Calculated properties

With r²SCAN+U, we obtain for BaCo(SeO3)2 (space group No. 15) a shear modulus of 20.3 GPa, an E of 52.6 GPa, a ν of 0.30, a crystallographic density D_x of 4.52 g cm⁻³, a bulk modulus of 32.8 GPa and an A^U of 2.3.
With r2SCAN meta-GGA, we obtain for CoTi3S6 (space group No. 163) a shear modulus of 54.5 GPa, an E of 130 GPa, a ν of 0.19, a crystallographic density D_x of 3.82 g cm⁻³, a bulk modulus of 69.8 GPa and an A^U of 0.30.